Calculated properties

r2SCAN gives Ni1 Pt1 Rh1 Ta1 (I-4m2, tetragonal) a conventional cell volume of 113.3 Å³, a number of atoms in the cell of 8 and a volume per atom of 14.16 Å³.
PET-MAD-S 1.6 (machine-learned potential) gives Cu1 F1 S1 Sr1 (P4/nmm, tetragonal) a cell volume V (8 atoms) of 134.3 Å³.
vdW-DF3-opt2 gives Bi3 La1 Mo4 N12 (C2, monoclinic) a cell volume of 650.8 Å³, a number of formula units Z of 2 and a volume per atom of 16.27 Å³.
PET-OMat-S+D3(BJ) (machine-learned potential) gives Al2GaN3 (Immm) a unit cell volume (12 atoms) of 103.7 Å³.
r2SCAN gives La4 O15 Ra1 Ti4 (P-3c1, trigonal) a volume of the conventional unit cell (Z = 2) of 601.4 Å³.
r2SCAN predicts that Ga3 Mn2 Th1 (P6/mmm, hexagonal) has a unit cell volume of 106.0 Å³ and a number of atoms in the cell of 6.
MACE-MPA-0 (machine-learned potential) gives Al1 La2 Pb1 (Amm2, orthorhombic) a unit cell volume of 252.6 Å³ and a number of atoms in the cell of 8.
PBEsol predicts that Ag1 Ga1 Pt1 Sc1 (F-43m, cubic) has a cell volume V of 259.5 Å³, a number of atoms in the cell of 16 and a volume per atom of 16.22 Å³.
r2SCAN predicts that Cu3 F12 K2 Zn1 (R-3m, rhombohedral) has a unit cell volume (hexagonal axes, Z = 3) of 772.7 Å³.
PBEsol predicts that CsHg2TlTe4 (I222) has a unit cell volume (16 atoms) of 628.5 Å³.
r²SCAN+rVV10 gives MgMo3S4 (P-1) a volume of the conventional unit cell of 280.0 Å³ and a number of formula units Z of 2.
r2SCAN predicts that TiTa3C4 (Pm-3m) has a cell volume V (8 atoms) of 87.12 Å³.
r²SCAN+rVV10 gives Cu1 P1 S1 (P3₁, trigonal) a volume of the conventional unit cell of 305.8 Å³ and a number of atoms in the cell of 18.
EAM (force field) predicts that Mo5 Pd1 (P4/mmm, tetragonal) has a unit cell volume of 94.55 Å³, a number of atoms in the cell of 6 and a volume per atom of 15.76 Å³.
MACE-MPA-0+D3(BJ) (machine-learned potential) gives 1T-SnSe₂ a unit cell volume of 77.30 Å³ and a number of formula units Z of 1.
PET-OMat-S (machine-learned potential) predicts that Ge3SSeTe (P3m1) has a cell volume (Z = 1) of 146.7 Å³.